Computed values

When non-crystalline Al₁₈.₈Zr₁₂.₁La₈.₂O₅₂.₉N₇.₉ is calculated with r2SCAN (remark: a learned potential made the glass), the static dielectric constant is 19.0.

We ran r2SCAN on non-crystalline Al₁₇.₁Si₁₃.₄Ba₁₁.₃O₄₇.₁N₁₁.₁ (remark: a learned potential made the glass) and found that its static dielectric constant is 10.064.

When a-Si-B-Ba-O (cation ratio Si:B:Ba = 51:27:22) is calculated with r2SCAN (remark: a learned potential made the glass), the static dielectric constant is 6.394.

When amorphous Si93Al7 oxide is calculated with r2SCAN (remark: a learned potential made the glass), the static dielectric constant is 4.019.

When non-crystalline Si₂₄.₃B₁₀.₉O₆₄.₉ is calculated with r2SCAN (remark: a learned potential made the glass), the static dielectric constant is 3.659.

We ran r2SCAN on non-crystalline Zr₂₄Si₉.₃O₆₆.₇ (remark: a learned potential made the glass) and found that its static dielectric constant is 16.012.

We ran r2SCAN on non-crystalline silicon-tellurium (31 at.% Si and 69 at.% Te) (remark: a learned potential made the glass) and found that its static dielectric constant is 10.8.

When amorphous In84Sn6Ga5Zn5 oxide is calculated with r2SCAN (remark: a learned potential made the glass), the static dielectric constant is 16.686.

When non-crystalline Si₂₀.₉Ge₁₀.₈Al₂O₆₆.₃ is calculated with r2SCAN (remark: a learned potential made the glass), the static dielectric constant is 4.48.

We ran r2SCAN on a-Si-Y-Ti-Al-O (cation ratio Si:Y:Ti:Al = 52:19:15:14) (remark: a learned potential made the glass) and found that its static dielectric constant is 8.616.

When non-crystalline Al₂₂Ta₁₂.₉O₆₅.₂ is calculated with r2SCAN (remark: a learned potential made the glass), the static dielectric constant is 10.361.

When non-crystalline Si₂₄.₁Ge₆.₅Na₅.₄O₆₄ is calculated with r2SCAN (remark: a learned potential made the glass), the static dielectric constant is 5.157.

We ran r2SCAN on non-crystalline Si₁₂.₃Ge₈.₆W₇.₄Ti₂.₅O₆₉.₁ (remark: a learned potential made the glass) and found that its static dielectric constant is 5.850.

We ran r2SCAN on non-crystalline arsenic-selenium (49 at.% As and 51 at.% Se) (remark: a learned potential made the glass) and found that its static dielectric constant is 11.989.

When non-crystalline Ta₂₆.₅Sc₂.₉O₇₀.₆ is calculated with r2SCAN (remark: a learned potential made the glass), the static dielectric constant is 18.486.

When non-crystalline Si₂₀Ti₉.₉Nb₃O₆₇.₂ is calculated with r2SCAN (remark: a learned potential made the glass), the static dielectric constant is 7.022.

We ran r2SCAN on amorphous Zn50Sn29Ga21 oxide (remark: a learned potential made the glass) and found that its static dielectric constant is 13.126.

When amorphous As21Se67S12 is calculated with r2SCAN (remark: a learned potential made the glass), the static dielectric constant is 8.644.

We ran r2SCAN on a-Hf-Al-Si-O (cation ratio Hf:Al:Si = 62:23:15) (remark: a learned potential made the glass) and found that its static dielectric constant is 14.689.